First-principles data

[r2SCAN+U+rVV10] trigonal V₃Br₇Cl (space group P3m1): site moments (V) = 2.14 μB
[r2SCAN+U] Rb2NpF6 (space group P-31m): site moments (Np) = 2.58 μB
[r2SCAN+U] trigonal PuCrCdO₆ (space group P3̄1c): site moments (Cr) = 2.27 μB, site moments (Pu) = 1.63 μB, site moments (O) = -0.11 μB
[r2SCAN+U] trigonal CrCu₂K₃Cl₉ (space group P3̄m1): site moments (Cu) = 0.30 μB, site moments (Cr) = 2.83 μB
[r²SCAN] ZrFe4Pt (space group F-43m): site moments (Zr) = -0.49 μB, site moments (Fe) = 2.67 μB, site moments (Pt) = 0.35 μB
[r²SCAN] NaCa2OsO6 (space group P21/c): site moments (Os) = 0.42 μB
[r2SCAN+U] orthorhombic MoCa₂NaF₈ (space group Cmmm): site moments (Mo) = 1.76 μB
[r2SCAN+rVV10] triclinic Os₂Tl₅Br₁₂ (space group P1̄): site moments (Os) = 0.11 μB
[r²SCAN] AgCr2Se4 (space group Fd-3m): site moments (Ag) = -0.08 μB, site moments (Cr) = 2.90 μB, site moments (Se) = -0.18 μB
[r2SCAN+rVV10] monoclinic Ti₂PuNa₃Te₆ (space group C2/m): site moments (Pu) = 5.00 μB, site moments (Ti) = 0.93 μB
[r2SCAN+rVV10] triclinic C₁₄H₂₂CoN₄O₁₂ (space group P1̄): site moments (Co) = 2.58 μB
[r²SCAN] tetragonal Ni₉FeSi₂ (space group P4/mmm): site moments (Fe) = 3.24 μB